Within r2SCAN with HSE06 band edges, Cl substituting for F (Cl_F) in lithium hydrazinium fluoroberyllate (Pna21, orthorhombic) (4a site (0.2, 0.89, 0.8), in equilibrium with the host's decomposition products) is found to have a ΔEf(q = +1) with the Fermi energy at the VBM of -1.26 eV and a ΔEf(q = 0) with the Fermi energy at the VBM of 1.01 eV. Within r2SCAN with HSE06 band edges, C substituting for P (C_P) in Ga8As7P (F-43m, cubic) (under the most favorable growth conditions for the defect) is found to have a ΔEf(q = 0) with the Fermi energy at the VBM of 2.21 eV and a ΔEf(q = -1) with the Fermi energy at the VBM of 2.24 eV. A Si-site vacancy (V_Si) in X2-yttrium monosilicate (under the most favorable growth conditions for the defect) was studied in r2SCAN with HSE06 band edges, where its ΔEf(q = -2) with the Fermi energy at the VBM equals 10.82 eV, its ΔEf(q = -3) with the Fermi energy at the VBM equals 14.21 eV and its ΔEf(q = -4) with the Fermi energy at the VBM equals 17.34 eV. O substituting for I (O_I) in Tb7RhI12 (R-3, rhombohedral) (18f site at (0.05, 0.18, 0.84), most favorable growth conditions for the defect) was studied in r2SCAN+rVV10 with HSE06 band edges, where its ΔEf(q = -1) with the Fermi energy at the VBM equals 1.37 eV. Within r2SCAN+rVV10 with HSE06 band edges, Mg substituting for In (Mg_In) in diindium triselenide (Cc, monoclinic) (under growth conditions most conducive to the defect, on the 4a site at (0, 0.08, 0)) (remark: further charges may be stable) is found to have a ΔEf(q = -1) with the Fermi energy at the VBM of 1.40 eV. P substituting for Si (P_Si) in Cu2BeSiTe4 (I-42m, tetragonal) (under the most favorable growth conditions for the defect) was studied in r2SCAN+rVV10 with HSE06 band edges, where its ΔEf(q = +1) with the Fermi energy at the VBM equals 1.56 eV, its ΔEf(q = 0) with the Fermi energy at the VBM equals 1.73 eV and its ΔEf(q = -1) with the Fermi energy at the VBM equals 2.29 eV. F substituting for O (F_O) in Cu2HgO4 (I41/a, tetragonal) (chemical potential limit: equilibrium with host decomposition phases) was studied in r2SCAN with HSE06 band edges (remark: further charges may be stable), where its ΔEf(q = +1) with the Fermi energy at the VBM equals -0.51 eV, its ΔEf(q = 0) with the Fermi energy at the VBM equals 0.68 eV and its ΔEf(q = -1) with the Fermi energy at the VBM equals 2.87 eV. Al substituting for Mg (Al_Mg) in MgCdSi2As4 (I-4, tetragonal) (under the most favorable growth conditions for the defect) was studied in r2SCAN with HSE06 band edges, where its ΔEf(q = +1) with the Fermi energy at the VBM equals -0.35 eV, its ΔEf(q = 0) with the Fermi energy at the VBM equals 1.50 eV and its ΔEf(q = -1) with the Fermi energy at the VBM equals 3.69 eV.